Mo₂WO₆ (space group P4₂/mnm) / r2SCAN+U / theoretical Kane energy parameter of the lowest vertical band-to-band transition: 0.00 eV / theoretical offset of the absorption edge above E_g: 0.43 eV / birefringence at a wavelength of 589 nm: 0.109 / refractive index at 589 nm: 3.38
ilmenite-type MnGeO₃, gap: HSE06, wavelength: 589, thickness: 500 / r²SCAN / theoretical Kane energy parameter of the lowest vertical band-to-band transition: 0.12 eV